Q: What does DFT-r2SCAN give for tetragonal TaRhPt2 in No. 123?
A: The density of states at the Fermi level with spin-orbit coupling is 0.22 per eV per atom and the binding energy per atom relative to free atoms (SOC included) is 6.48 eV atom⁻¹.

Q: What does DFT-r2SCAN give for monoclinic TiVZn in No. 11 (remark: metallic, and in good metals electrons carry most of the heat)?
A: The bulk/shear modulus ratio is 1.74, the longitudinal acoustic velocity is 5.72 km s⁻¹, the S-wave velocity V_S is 3.27 km s⁻¹, the Debye velocity is 3.63 km s⁻¹, the Debye temperature (Θ_D) is 438 K and the κ_L,min is 1.1 W/m·K.

Task: estimate the r²SCAN+rVV10 result for tetragonal LaSbTe in No. 139.
Answer: V_zz(La) 3.48 ×10²¹ V/m², lanthanum electric field gradient (EFG) asymmetry parameter 0.00, modulus of the lanthanum nuclear quadrupole coupling e²Qq/h 17.3 MHz, highest La NQR frequency 3.71 MHz, V_zz(Sb) -47.4 ×10²¹ V/m² and antimony electric field gradient (EFG) asymmetry parameter 0.20

Q: What does r²SCAN + SOC give for mobile electrons in cubic Rb2SeCl6 in No. 225?
A: The thermoelectric power (TEP) at 600 K with doping of 1e+18 per cubic centimetre is -628 μV K⁻¹, the thermoelectric power (TEP) at 600 K with doping of 1e+19 per cubic centimetre is -430 μV K⁻¹, the thermoelectric power (TEP) at 600 K with doping of 1e+20 per cubic centimetre is -238 μV K⁻¹ and the thermoelectric power (TEP) at 600 K with doping of 1e+21 per cubic centimetre is -78 μV K⁻¹.

Task: estimate the DFT-r2SCAN result for hexagonal Ce3MgAlS7 in No. 173 (300 K).
Answer: phononic part of the thermal conductivity 1.9 W/m·K, lattice thermal conductivity without isotope scattering 1.9 W/m·K, κ_L at 100 nm grain size 1.3 W/m·K, thermal diffusivity α (lattice only) 1.1 mm²/s, C_V per unit volume 1.66 MJ/(m³ K) and heat-capacity-weighted anharmonic phonon linewidth as a percentage of frequency 2.1

Q: What does DFT-r2SCAN give for rhombohedral Nd4Ti3SnO14 in No. 166 (remark: 4f levels left out)?
A: The calculated bandgap energy is 3.49 eV.

Task: estimate the DFT-PBEsol result for orthorhombic YCo2Ni2Sn in No. 65.
Answer: D(E) averaged from about 0.4 eV below to about 0.4 eV above E_F 1.220 states/eV per atom, spin polarisation of the electronic states near the Fermi level -35.72 %, polycrystalline shear modulus in the Voigt-Reuss-Hill approximation 67.90 GPa, VRH Young's modulus 176.5 GPa, maximum zone-centre vibrational frequency of the computational cell 322.7 cm-1 and highest spin moment of any atom 0.830 μ_B

Task: estimate the r²SCAN+U result for triclinic Bi3V16O32 in No. 1.
Answer: net spin moment with SOC 22.87 μB per formula unit

Q: What does DFT-PBEsol give for TaRhNi in P63/mmc?
A: The incompressibility is 264 GPa.

Task: estimate the DFT-r2SCAN result for trigonal LiAgGa2O4 in No. 164.
Answer: incompressibility 148 GPa

Q: What does DFT-PBEsol give for In4AsPBi2 in I-4 (-0.75% biaxial strain in the (001) plane)?
A: The V/N is 31.6 Å3/atom.

Task: estimate the DFT-r2SCAN result for monoclinic TaPdAu4 in No. 12.
Answer: avg. Im ε_inter for λ from 800 to 2500 nm 29